DFT results

At the hybrid DFT (HSE06) level, O on Bi's site in Ba2MgBiSb in Cmc21 shows a donor level (+/0) above Ev of 0.98 eV and a donor level (+/0) below Ec of 0.22 eV.

According to hybrid DFT (HSE06), Pd_In in non-crystalline indium-oxygen (40 at.% In and 60 at.% O) (remark: this method failed its lab check; a learned potential made the glass; often metastable) has a std. dev. of the -1/-2 charge transition level (above VBM, over sites) of 0.32 eV.